First-principles data

* MnCo2Pb3 in Cmmm, on the lattice of MnCo2Sn3: LDA calculated energy gap 0.00 eV
* Zr3GeO8 (001)/ZnO (10-10) interface: r²SCAN+rVV10 ideal work of separation (W_sep) 1.59 J/m^2, shortest interfacial contact distance 1.95 Å, interfacial dipole energy 0.596 eV